Simulation summary

* BaMo4O8(PO4)2 (I-42m), K on Ba's site: r2SCAN with HSE06 band edges (remark: further charges may be stable) emission linewidth at 300 K for electron capture by the 0 charge state 0.66 eV
* Lu(SeO3)F (P21/m), interstitial H: r2SCAN with HSE06 band edges emission linewidth at 300 K for hole capture by the 0 charge state 0.80 eV
* aluminium nitride, point defect Sb(Al): r2SCAN with HSE06 band edges emission linewidth at 300 K for hole capture by the +1 charge state 0.64 eV
* rhombohedral Y6SeO12 (R-3, no. 148), point defect C(O), 18f (0.03, 0.23, 0.4): r2SCAN with HSE06 band edges (remark: further charges may be stable) emission linewidth at 300 K for hole capture by the +3 charge state 0.68 eV
* tetragonal HgZnS2 (P-4m2, no. 115), point defect Ni(Zn): r2SCAN with HSE06 band edges (remark: further charges may be stable) emission linewidth at 300 K for electron capture by the +1 charge state 0.40 eV
* Mg2B2O5 (P-1), Ge on B's site, site 2i at 0.16 0.12 0.83: r2SCAN with HSE06 band edges (remark: further charges may be stable) emission linewidth at 300 K for hole capture by the 0 charge state 0.90 eV
* m-hafnium(IV) oxide, point defect Ti(i): DD-RSH-CAM emission linewidth at 300 K for hole capture by the +2 charge state 0.65 eV
* orthorhombic Be2PN3 (Cmc21, no. 36), point defect V(Be): r2SCAN with HSE06 band edges emission linewidth at 300 K for electron capture by the -1 charge state 0.73 eV
* YAG (yttrium aluminium garnet), point defect Al(i): r2SCAN with HSE06 band edges (remark: further charges may be stable) emission linewidth at 300 K for hole capture by the +2 charge state 0.92 eV
* trigonal MgCdTe2 (P3m1, no. 156), point defect Li(Cd): r2SCAN+rVV10 with HSE06 band edges (remark: further charges may be stable) emission linewidth at 300 K for electron capture by the 0 charge state 0.34 eV
* monoclinic barium calcium carbonate (P21/m, no. 11), point defect Ca(Ba): r2SCAN with HSE06 band edges emission linewidth at 300 K for hole capture by the -2 charge state 1.10 eV
* orthorhombic GeAsSe (Pnna, no. 52), point defect Sb(Se): r2SCAN+rVV10 with HSE06 band edges emission linewidth at 300 K for hole capture by the -1 charge state 0.20 eV
* orthorhombic yttrium vanadate (Cmcm, no. 63), point defect Si(V): r2SCAN with HSE06 band edges (remark: further charges may be stable) emission linewidth at 300 K for electron capture by the 0 charge state 0.59 eV
* tetragonal ZnIn2SnP4 (I-42m, no. 121), point defect V(In): r2SCAN with HSE06 band edges emission linewidth at 300 K for hole capture by the -3 charge state 0.20 eV
* InAlSb2 (I-42d), Sb vacancy: r2SCAN+rVV10 with HSE06 band edges (remark: further charges may be stable) emission linewidth at 300 K for electron capture by the +1 charge state 0.27 eV
* tetragonal CaZrV2O8 (I-4m2, no. 119), point defect La(Ca): r2SCAN with HSE06 band edges (remark: further charges may be stable) emission linewidth at 300 K for hole capture by the 0 charge state 0.72 eV
* orthorhombic ZnAlON (Pmc21, no. 26), point defect V(O): r2SCAN with HSE06 band edges (remark: further charges may be stable) emission linewidth at 300 K for electron capture by the +1 charge state 0.57 eV
* monoclinic Mg2Si2As3P (C2, no. 5), point defect O(P): r2SCAN with HSE06 band edges emission linewidth at 300 K for hole capture by the 0 charge state 0.35 eV
* Cd4BeS5 (I-4), Be vacancy: r2SCAN with HSE06 band edges (remark: further charges may be stable) emission linewidth at 300 K for electron capture by the -1 charge state 0.38 eV
* triclinic Li4WO5 (P-1, no. 2), point defect V(O), Wyck. 2i, x/a = 0.28, y/b = 0.01, z/c = 0.25: r2SCAN with HSE06 band edges (remark: further charges may be stable) emission linewidth at 300 K for hole capture by the +1 charge state 0.75 eV
* hexagonal tungsten bronze-type aluminium trifluoride, point defect Li(i): r2SCAN with HSE06 band edges emission linewidth at 300 K for hole capture by the 0 charge state 0.63 eV
* tetragonal dimagnesium titanate (P4122, no. 91), point defect O(i): r2SCAN with HSE06 band edges (remark: further charges may be stable) emission linewidth at 300 K for hole capture by the -2 charge state 0.76 eV
* diamond (carbon), point defect Bi(C): DFT-HSE06 emission linewidth at 300 K for hole capture by the 0 charge state 0.49 eV
* beta-gallium sesquioxide, point defect Bi(Ga), Wyck. 4i, x/a = 0.34, y/b = 0, z/c = 0.19: DD-RSH-CAM (remark: further charges may be stable) emission linewidth at 300 K for hole capture by the +1 charge state 0.74 eV